Crystal, Symmetry, Theory, "Electrons per atom (filled shells, Rb 4p)", "Band centre from the valence band top (filled shells, Rb 4p) [eV]", "Electrons per atom (filled shells, Pb 6s)", "Band centre from the valence band top (filled shells, Pb 6s) [eV]", "Electrons per atom (filled shells, Pb 6p)", "Electrons per atom (filled shells, Ge 4s)"
Rb2PbGe2S6, No. 15, r2SCAN+rVV10, 6.0, -10.11, 2.0, -6.36, 1.4, 1.2